Calculated properties

Ta<sub>3</sub>B<sub>4</sub> [#71]
functional: HSE03
unit cell volume: 143.9 Å³
number of formula units Z: 2

FeTaNbO<sub>6</sub> [#8]
functional: DFT-PBEsol
unit cell volume: 218.5 Å³
number of formula units Z: 2